DFT results

Crystal  Symmetry  Functional  Result
H6InLiRu  No. 149  DFT (PBEsol)  volume of the unit cell (9 atoms) 87.29 Å³
Ca2Mg2SiGe  Imma  HSE06 hybrid DFT  volume of the unit cell (24 atoms) 565.7 Å³
In2Na3  No. 213  r2SCAN meta-GGA  volume of the unit cell 556.0 Å³; number of formula units Z 4; volume per atom 27.80 Å³
Li4MgSi  P6/mmm  DFT (PBE)  volume of the unit cell 95.94 Å³; number of formula units Z 1
Se3Sn4Te  No. 6  rev-vdW-DF2  volume of the unit cell 228.9 Å³; number of formula units Z 1
Se  Pm-3m  PBE+D3(BJ)  volume of the unit cell (1 atom) 21.78 Å³
Nb7Cu  I4/mmm  PET-OMat-S (machine-learned potential)  volume of the unit cell (Z = 2) 282.7 Å³; volume per atom 17.67 Å³
AlGaInP3  No. 8  DFT (PBE)  volume of the unit cell (Z = 4) 542.5 Å³